Computed values

When ZrTaWTc<sub>3</sub> (No. 156) is calculated with r2SCAN meta-GGA, the volume per atom is 16 A^3/atom.